Computed values

With r2SCAN+U, we obtain for Cs3Co2F9 [C2/c] a principal EFG component V_zz at the Co site of 20.5 ×10²¹ V/m², a η of the EFG at Co of 0.20, an unsigned quadrupole coupling constant (QCC) of Co of 208 MHz and a Co NQR frequency ν_NQR (highest line) of 44.4 MHz. With r2SCAN+U+rVV10, we obtain for KHgMnBr5 [C2/c] an effective mass of holes in the [101] direction of 4.3 m_0, an effective mass of holes in the [10−1] direction of 5.3 m_0 and a m*_h,b of 19 m_0. With DFT-HSE06, we obtain for the (01-11) surface of lanthanum oxyselenide (La2O2Se) [P-3m1] (outermost layer O, subsurface La, from the bulk band edges) a VBM depth below vacuum of 5.23 eV. With PET-MAD-S 1.6 (machine-learned potential), we obtain for K2TeI3Br [Fmm2] a bulk elastic modulus of 10 GPa. With DFT-HSE06, we obtain for substitutional palladium on the ruthenium site (next to 8 Al, 2 Co, 1 Ni and 3 Ru) in Ru3CoNi2Al6 [Amm2] (substituted fraction x = 1/6) a substitution energy E_sub of -0.30 eV. With DFT-r2SCAN, we obtain for Cr3Ir7 [P21/m] a volume of 13.7 Å³ per atom. Calculations on Nb3GaN [Cmcm] with DFT-r2SCAN yield a number of 4d electrons per niobium atom in filled states of 4.0, an occupied Nb 4d band center relative to the Fermi level of -2.72 eV, a number of 4s electrons per gallium atom in filled states of 1.0, an occupied Ga 4s band center relative to the Fermi level of -7.41 eV, a number of 4p electrons per gallium atom in filled states of 2.3 and an occupied Ga 4p band center relative to the Fermi level of -2.94 eV. Calculations on Rb2AgAlSb2 [Ibam] with r2SCAN+rVV10 yield a principal EFG component V_zz at the Al site of -0.67 ×10²¹ V/m², a η of the EFG at Al of 0.45, an unsigned quadrupole coupling constant (QCC) of Al of 2.37 MHz, an Al NQR frequency ν_NQR (highest line) of 0.685 MHz, a principal EFG component V_zz at the Sb site of -3.69 ×10²¹ V/m² and a η of the EFG at Sb of 0.96. Calculations on Ho3ReO7 [C2221] with DFT-r2SCAN yield a bulk modulus divided by modulus of rigidity of 1.94, a longitudinal acoustic velocity of 5.45 km/s, a speed of sound (transverse waves) of 3.01 km/s, a mean sound speed of 3.36 km/s, a Debye temp. of 426 K and a minimum lattice thermal conductivity of 1.2 W/mK. Calculations on Na2PbAt4 [Cmmm] with r2SCAN+rVV10 yield an electron DOS effective mass of 0.63 m_0, a 300 K effective density of conduction-band states N_C of 1.3e+19 cm^-3, an energy separation to the next conduction band of 0.90 eV, a hole mass of 1.1 m_0, a density of states effective mass of holes of 2.3 m_0 and an effective density of states for holes at T = 300 K of 8.8e+19 cm^-3. With r2SCAN+rVV10, we obtain for InAsSe [Pnma] (at 300 K) a median group speed of heat-carrying modes in the direction of poorest heat conduction of 1.1 km/s and a median phonon lifetime (heat-carrying modes, minimum-κ direction) of 37 ps. With DFT-PBEsol, we obtain for Mg2Cd3Se3Te2 [R3m] (-3.6% uniaxial strain along [0001], other dimensions held) a lowest optical-branch frequency at the BZ center (negative for an imaginary mode) of 19.26 cm⁻¹. With r2SCAN+rVV10, we obtain for Fr2AgScBr6 [Fm-3m] an energy offset between the first and second valence bands of 0.00 eV. Calculations on MnV2TeO7 [P-1] (300 K) with r2SCAN+U yield a κ_L along a in a single 100 nm grain of 4.2 W/mK, a b-axis κ_ph within one 100 nm crystallite of 3.5 W/mK and a lattice thermal conductivity along the c axis within a single 100 nm grain of 2.3 W/mK. With DFT-HSE06, we obtain for a germanium interstitial in layered monoclinic germanium disulphide (remark: further charges may be stable) a trap level E_t − E_v (0/+2) of 1.54 eV, a trap depth E_c − E_t (0/+2) of 1.93 eV, a trap level E_t − E_v (-2/0) of 3.13 eV and a trap depth E_c − E_t (-2/0) of 0.33 eV. With DFT-r2SCAN, we obtain for Ba4PtO6 [R-3c] a bulk modulus divided by modulus of rigidity of 2.20, a longitudinal acoustic velocity of 4.37 km/s, a speed of sound (transverse waves) of 2.32 km/s, a mean sound speed of 2.59 km/s, a Debye temp. of 298 K and a minimum lattice thermal conductivity of 0.74 W/mK. With DFT-r2SCAN, we obtain for SrAu5Zn2 [Immm] a calculated electronic band gap of 0.00 eV. Calculations on ordered CuBSe0.5S1.5 [C2] (600 K) with DFT-r2SCAN yield a lattice contribution to the thermal conductivity of 4.1 W/mK, a lattice contribution to thermal conductivity in the isotopically pure limit of 4.1 W/mK, a lattice thermal conductivity at a crystallite size of 100 nm of 2.4 W/mK, a lattice contribution to the thermal diffusivity of 1.5 mm²/s, a ρc_v of 2.64 MJ/(m³ K) and a heat-capacity-weighted phonon–phonon linewidth in per cent of frequency of 3.6. With DFT-r2SCAN, we obtain for Zr5Pb3O [P63/mcm] a DOS(E_F) of 0.60 per eV per atom. Calculations on ZnPt5 [C2/m] with DFT-HSE06 yield a density of states N(E) averaged over approximately E_F ± 0.2 eV of 0.642 states/eV per atom. Calculations on half-Heusler ZrNiBi with DFT-r2SCAN yield a number of 6p electrons per bismuth atom in filled states of 3.7 and an occupied Bi 6p band center relative to the Fermi level of -4.51 eV. With DFT-r2SCAN, we obtain for Rb2TcF7 [Pmmn] a magnetic moment per atom of 0.00 Bohr magnetons per atom. With DFT-r2SCAN, we obtain for Na2PdF4 [P21/c] a highest phonon frequency ω_max of 575 cm⁻¹, a highest zone-center longitudinal optical phonon frequency of 575 cm⁻¹, a phonon band center of 248 cm⁻¹, a Debye temperature from the mean lattice vibrational frequency of 475 K, a width of the largest phonon bandgap of 92 cm⁻¹ and a zero-point energy (ZPE) of 46.1 meV atom⁻¹. Calculations on Sc3RhGa2AlGe2 [Amm2] with DFT-r2SCAN yield an unsigned quadrupole coupling constant (QCC) of Ge of 35.5 MHz and a Ge NQR frequency ν_NQR (highest line) of 5.82 MHz.